Simulation summary

| Compound | Symmetry | System | Functional | CBM effective mass [m_0] |
|---|---|---|---|---|
| β-Y2NCl3 | C2/m | under uniaxial strain of +2.4% in the [010] direction, other dimensions fixed | r2SCAN | 1.44 |